monoclinic Cu2NiGeO5 (C2/m, No. 12) by r2SCAN+U with the gap of HSE06, with independent particles => film k at 248 nm 0.46, optical constant n of the film at a wavelength of 248 nm 2.09